Simulation summary

When Ba3Ga4Ge4 in C2/m is calculated with DFT (r2SCAN), the Ba 5d projected DOS at the Fermi level (states/eV per Ba atom) is 0.33, the Ga 4s projected DOS at the Fermi level (states/eV per Ga atom) is 0.058, the Ga 4p projected DOS at the Fermi level (states/eV per Ga atom) is 0.20, the Ge 4s projected DOS at the Fermi level (states/eV per Ge atom) is 0.020 and the Ge 4p projected DOS at the Fermi level (states/eV per Ge atom) is 0.16. When Bi2Rh in Fm-3m is calculated with r2SCAN+D3, the net magnetization is 0.00 μ_B/atom.